{"compound": "BeCd3Se2Te2", "space_group": "#25", "method": "HSE12s", "cell volume (Z = 1) [Å³]": 228.6}